Computed values

Compound, Symmetry, Theory, Result
ordered Cd0.5Zn0.5O, P-4m2, r²SCAN, cell volume V (4 atoms) 55.44 Å³
Eu2Mo3O10(SeO3)2·H2O, P2_1/m, r²SCAN, cell volume V 702.0 Å³; number of atoms in the cell 52; volume per atom 13.50 Å³
platinum pernitride (PtN2), Pa-3, PET-MAD-S 1.6 (machine-learned potential), cell volume V 112.4 Å³; number of formula units Z 4
Al2C, P-3m1, LDA, cell volume V (Z = 1) 35.83 Å³